First-principles data

PBEsol+D3 predicts that InSiO (R-3m) has a unit-cell volume (hexagonal axes) of 285.8 Å³ and a number of formula units Z of 6.
HSE06 predicts that Cd3Zn5S4Se4 (P3m1) has a unit-cell volume (16 atoms) of 377.2 Å³.
PBEsol predicts that Al2NP (Cm) has a unit-cell volume (Z = 4) of 234.7 Å³ and a volume per atom of 14.67 Å³.
PBEsol predicts that ScGe2 (Cmcm) has a unit-cell volume (Z = 4) of 213.1 Å³.
PBEsol gives SrCaSn (Pnma) a unit-cell volume (Z = 4) of 405.4 Å³.
HSEsol predicts that CsHgSbSe3 (Cmc2_1) has a unit-cell volume of 752.6 Å³ and a number of formula units Z of 4.
PET-MAD-S 1.6 (machine-learned potential) predicts that Ti3HfNb2GeSi2 (Amm2) has a unit-cell volume (Z = 2) of 296.1 Å³ and a volume per atom of 16.45 Å³.
SevenNet-l3i5 (machine-learned potential) predicts that CaYCuS3 (C2/m) has a unit-cell volume of 508.7 Å³ and a number of atoms in the cell of 24.
PBE predicts that WC-type VN has a unit-cell volume (2 atoms) of 17.23 Å³.
AM05 gives HfPt2O6 (P-31m) a unit-cell volume of 101.9 Å³ and a number of atoms in the cell of 9.
PET-OMat-S (machine-learned potential) gives NiPd3 (Pm-3m) a unit-cell volume (Z = 1) of 57.11 Å³.
r2SCAN+rVV10 gives CsRbO (P2_1/c) a unit-cell volume (Z = 4) of 314.5 Å³ and a volume per atom of 26.21 Å³.
SG4 predicts that K2Te (P4/nmm) has a unit-cell volume of 246.4 Å³ and a number of formula units Z of 2.
PET-OMat-S (machine-learned potential) predicts that Pd8AuIn2 (Immm) has a unit-cell volume (Z = 2) of 375.7 Å³ and a volume per atom of 17.08 Å³.
r2SCAN+rVV10 predicts that B3O4F (Cmc2_1) has a unit-cell volume (Z = 4) of 374.1 Å³.
MACE-MPA-0 (machine-learned potential) predicts that NpPd2Ge2 (I4/mmm) has a unit-cell volume (10 atoms) of 185.8 Å³ and a volume per atom of 18.58 Å³.